Computed values

We ran r²SCAN on RhSn4 [P3121] and found that its distance to the convex hull is 25 meV per atom, its cohesive energy per atom is 3.92 eV atom⁻¹, its N(EF) is 0.35 per eV per atom, its band-structure Sommerfeld coefficient γ_band is 4.05 mJ/(mol K²), its D_calc is 8.23 g/cc and its ΔEf with SOC is -0.215 eV atom⁻¹.
When La5Cu2Zn [I4/mcm] is calculated with r²SCAN, the distance to the convex hull is 33 meV per atom, the cohesive energy per atom is 3.76 eV atom⁻¹, the N(EF) is 0.96 per eV per atom, the band-structure Sommerfeld coefficient γ_band is 18.16 mJ/(mol K²) and the D_calc is 6.63 g/cc.